| crystal | symmetry | case | functional | remark | result |
|---|---|---|---|---|---|
| BaRhSn2Ge | I4mm | - | r2SCAN | - | CIE L* 75; CIE a* 2; colour coordinate b* -2; C*_ab 2 |
| CdAlSbTe | R3m | F on Te's site, in the growth that favours it most | r2SCAN+rVV10 with HSE06 band edges | - | E_form at the VBM (q = +1) 1.11 eV; E_form at the VBM (q = 0) 2.13 eV; E_form at the VBM (q = -1) 2.60 eV; E_form at the VBM (q = -2) 4.60 eV; E_form at the VBM (q = -3) 6.91 eV |
| orthorhombic Gd3InO6 | Cmc21 | - | HSE06 | - | clamped-ion dielectric permittivity ε(∞) 4.01; n 2.00; birefringence 0.070; below-gap reflectance 0.111; α_e 17.2 Å³ per formula unit |
| rhombohedral La4ScSe8Y3 | R-3m | - | HSE06 | - | calculated energy gap 0.00 eV |
| orthorhombic Ir5SnZr2 | Pbam | - | r2SCAN | - | ρλ figure of merit along the worst transport axis 56.4 ×10⁻¹⁶ Ω m² |
| orthorhombic La3O6V | Cmc21 | - | r2SCAN+U | - | E_above_hull 64 meV per atom; ρ_calc 5.85 g/cm^3 |
| triclinic PSSe3Y | P-1 | Ho dopant on an Y site, under the most favorable growth conditions for the defect | r2SCAN+rVV10 with HSE06 band edges | - | E_form at the VBM (q = 0) 0.04 eV; E_form at the VBM (q = -2) 5.19 eV |
| Pd8In2P | Immm | - | r2SCAN | - | avg. Bader vol. (Pd) 16.6 Å3; avg. Bader vol. (In) 14.8 Å3; avg. Bader vol. (P) 12.3 Å3 |
| glassy Ta28.57O71.43 | - | vacancy on the O site, site-averaged | HSE06 | this method failed its lab check; a learned potential made the glass | (2-/0) thermodynamic transition level above the valence band edge 4.66 eV; (2-/0) thermodynamic transition level below the conduction band edge 0.22 eV |
| orthorhombic CoCr3V4 | Pmmm | - | r2SCAN | - | elastic modulus c44 127 GPa; elastic modulus c55 69.9 GPa; elastic modulus c66 60.7 GPa |
| cubic AlRuTaV | F-43m | - | r2SCAN | - | absolute value of the spin moment μ_S at the V site (SOC included) 2.24 Bohr magnetons; absolute value of the spin moment μ_S at the Ru site (SOC included) 0.25 Bohr magnetons; total spin moment M_spin with spin–orbit coupling (SOC) 2.98 μB per formula unit |
| cubic Mg7Sb | Fm-3m | - | r2SCAN | - | main component V_zz of the EFG tensor at Sb 0.00 ×10²¹ V/m² |
| trigonal AlF6LiMn | P-31c | - | r2SCAN+U shifted to the HSE06 gap | - | lowest photon energy with direct absorption coefficient α_dir ≥ 1 μm⁻¹ 7.38 eV; calculated absorption onset relative to the band gap 0.59 eV; lowest photon energy with direct absorption coefficient α_dir ≥ 10 μm⁻¹ 9.86 eV; linear absorption coefficient (direct transitions, 589 nm) 0.00 per μm; theoretical maximum power conversion efficiency of a 0.5 μm thick solar cell from direct absorption 0.0 % |
| orthorhombic Cd2HgPt3 | Cmmm | - | r2SCAN | - | G 48 GPa; modulus of elasticity 130 GPa |
| monoclinic C2H7N3S | P21/c | - | r2SCAN+rVV10 | - | effective mass m_n* for electrons 7° away from the c axis 1.7 m_e; electron mass parallel to the b-axis 2.9 m_e; m_e* at 7° from the (100) plane normal 7.6 m_e |
| Pb2CoTeO6 | R-3 | +3.6% uniaxial strain along [0001] | HSE12s | - | total magnetic moment per atom 0.30 μB/atom |
| cubic CdO6SrTaY | F-43m | - | B3LYP | - | calculated direct band gap 4.166 eV |
| CaCrP2O7 | P-1 | - | r2SCAN+U | - | Cr NQCC (absolute value) 4.83 MHz; highest pure quadrupole resonance frequency of chromium 2.54 MHz |
| monoclinic AlLa2O6Sc | P21/c | Al antisite on the Sc site, under the most favorable growth conditions for the defect | r2SCAN with HSE06 band edges | - | E_form at the VBM (q = +2) -0.65 eV |
| cubic AlFe4Ta | F-43m | - | r2SCAN | - | CIE L* 80; CIE a* -3; colour coordinate b* 2; C*_ab 3 |
| rhombohedral AlAsGa4P4 | R3m | - | HSE06 | - | average electron effective mass 0.36 m_e |
| trigonal CaLaNi2Si2(10-12) slab | P-3m1 | - | r2SCAN | on (10−12), nearest to Ni | kinetic barrier to dissociation of surface-bound NH3 with the r2SCAN meta-GGA 0.67 eV; energy of the NH3 dissociation transition state with the r2SCAN functional -0.14 eV; adsorption energy ΔE_ads of NH3 dissociated into neighboring fragments, calculated with r2SCAN -1.06 eV |
| rhombohedral Br4EuSn | R-3m | - | HSE06 | - | calculated energy gap 1.69 eV |
| scheelite lutetium lithium fluoride | - | - | PBE0 | without LO-TO splitting | maximum zone-center phonon frequency (no LO-TO splitting) 461 cm-1 |